O4 Ti1 V1 (space group C2221) was studied in PBEsol, where its unit cell volume equals 262.5 Å³ and its number of atoms in the cell equals 24.
Within EAM (force field), Ni2AgAl5 (space group P2) is found to have a unit cell volume (8 atoms) of 123.8 Å³ and a volume per atom of 15.47 Å³.
Au1 Cu2 La3 Mg3 Zn3 (space group Imm2) was studied in BEEF-vdW, where its volume of the conventional unit cell (Z = 2) equals 538.1 Å³.
Within HISS+SOC, PbCdSn2Se4 (space group C2/m) is found to have a cell volume (Z = 2) of 428.1 Å³.
Within r2SCAN, Br2 Pb1 (space group P42/mnm) is found to have a cell volume V of 231.6 Å³, a number of formula units Z of 2 and a volume per atom of 38.59 Å³.
LaHTeS (space group Pm) was studied in r2SCAN, where its unit-cell volume (Z = 2) equals 212.8 Å³ and its volume per atom equals 26.59 Å³.
S4 Sn1 Ti1 (space group P21/c) was studied in r2SCAN+SOC, where its volume of the conventional unit cell (Z = 2) equals 232.8 Å³ and its volume per atom equals 19.40 Å³.
YPtSb (space group F-43m) was studied in revPBE, where its volume of the conventional unit cell equals 294.8 Å³ and its number of formula units Z equals 4.
In1 Ni2 Sn3 (space group Pn-3m) was studied in LDA, where its volume of the conventional unit cell (Z = 2) equals 228.1 Å³.
N6 Sr1 (space group P21/m) was studied in PBEsol, where its unit-cell volume equals 196.2 Å³ and its number of atoms in the cell equals 14.
Within PBEsol, Ca3 Nb2 O8 (space group C2/m) is found to have a cell volume of 373.8 Å³ and a number of atoms in the cell of 26.
Within PBEsol, Ca2 N1 (space group R-3m) is found to have a unit-cell volume (hexagonal axes) of 208.6 Å³ and a number of formula units Z of 3.
Fr1 Rb3 Te2 (space group P-4m2) was studied in r2SCAN, where its unit cell volume (Z = 1) equals 330.7 Å³ and its volume per atom equals 55.11 Å³.
Within LDA, S1 Se5 Sn1 Ti2 (space group P3m1) is found to have a unit cell volume (9 atoms) of 194.1 Å³ and a volume per atom of 21.56 Å³.
Within PBEsol, gamma-In2Se3 (space group P61) is found to have a unit cell volume of 859.8 Å³, a number of atoms in the cell of 30 and a volume per atom of 28.66 Å³.
Within r2SCAN, Ba3Rh(BO3)3 (space group R-3) is found to have a cell volume V (hexagonal axes, Z = 6) of 1270 Å³.
Fe3PtNi (space group P4mm) was studied in PBE, where its unit cell volume equals 126.6 Å³ and its number of atoms in the cell equals 10.
Au1 In1 Pd2 (space group P4mm) was studied in PBEsol, where its cell volume V equals 66.31 Å³ and its number of atoms in the cell equals 4.
Within r2SCAN+rVV10, Ge1 Rh1 Zr1 (space group Pnma) is found to have a unit cell volume of 198.8 Å³ and a number of formula units Z of 4.
Cu1 La1 Si3 (space group Fmm2) was studied in HSE06, where its cell volume (Z = 4) equals 355.8 Å³.
Ge1 Ru1 Si1 (space group P4/nmm) was studied in BLYP, where its unit cell volume (6 atoms) equals 100.5 Å³ and its volume per atom equals 16.75 Å³.
B4 Fe2 Mo1 (space group Immm) was studied in r2SCAN, where its unit cell volume (Z = 2) equals 117.2 Å³ and its volume per atom equals 8.370 Å³.
Hf1 S8 V1 Zr2 (space group P-4m2) was studied in PBE, where its cell volume (12 atoms) equals 237.4 Å³.
Within optB88-vdW, Pt3Zn3Sb2 (space group Pmm2) (remark: doubtful: it relaxed to a cell whose proportions differ from the given one's by over 8%) is found to have a unit-cell volume (Z = 1) of 150.7 Å³.
Al1 As2 In2 Sb1 (space group Imm2) was studied in LDA, where its unit cell volume (12 atoms) equals 329.0 Å³ and its volume per atom equals 27.42 Å³.
Within r2SCAN+U, F12 Li5 Ni2 (space group P312) is found to have a volume of the unit cell of 178.8 Å³, a number of atoms in the cell of 19 and a volume per atom of 9.410 Å³.
Ir1 P2 Zr1 (space group P4/nmm) was studied in PBE, where its unit-cell volume (Z = 2) equals 128.8 Å³.
Within PBEsol, Ag1 Cd1 S2 Tl1 (space group P2/c) is found to have a unit-cell volume of 247.9 Å³ and a number of formula units Z of 2.
Within PBE, rocksalt CaTe is found to have a unit cell volume (Z = 4) of 262.0 Å³.
Within HISS, Hg4 Mg1 Se1 Te5 Zn1 (space group Cm) is found to have a unit cell volume of 773.5 Å³ and a number of formula units Z of 2.
Within r2SCAN, NaSrAlF6 (space group P312) is found to have a cell volume of 125.2 Å³ and a number of formula units Z of 1.
Within r2SCAN+rVV10, Ba1 Br6 K2 Mg1 (space group P21/c) is found to have a cell volume (Z = 2) of 669.4 Å³ and a volume per atom of 33.47 Å³.